Simulation summary

r2SCAN+SOC predicts that free holes in In2HgCu2S5 (space group Cm) (remark: The undoped crystal's own electrons and holes change the coefficient by 10 μV/K or more up to 10¹⁹ per cm³ at 300 K, up to 10²⁰ at 600 K and up to 10²⁰ at 900 K, and the second set's often at heavier doping and lower temperature too. Those values, of which some even have their sign reversed, hang on the gap, and on giving electrons and holes the same relaxation time. r2SCAN can close a real gap) has a largest ratio of power factor to scattering time at 600 K with a thermopower of at least 100 μV/K in magnitude of 11 ×10¹⁰ W/(m K² s).
r2SCAN+SOC predicts that conduction electrons in NbAgBaS4 (space group P21/m) has a peak relaxation-time-normalized power factor at 300 K of 16 ×10¹⁰ W/(m K² s), a peak relaxation-time-normalized power factor at 600 K of 24 ×10¹⁰ W/(m K² s) and a peak relaxation-time-normalized power factor at 900 K of 26 ×10¹⁰ W/(m K² s).
HSE06+SOC gives holes in Ca3LaRhO6 (space group R-3c) a peak relaxation-time-normalized power factor at 300 K of 14 ×10¹⁰ W/(m K² s), a peak relaxation-time-normalized power factor at 600 K of 19 ×10¹⁰ W/(m K² s) and a peak relaxation-time-normalized power factor at 900 K of 21 ×10¹⁰ W/(m K² s).
HSE06 predicts that conduction electrons in M-fergusonite thulium orthoniobate has a peak relaxation-time-normalized power factor at 300 K of 18 ×10¹⁰ W/(m K² s), a peak relaxation-time-normalized power factor at 600 K of 38 ×10¹⁰ W/(m K² s) and a peak relaxation-time-normalized power factor at 900 K of 44 ×10¹⁰ W/(m K² s).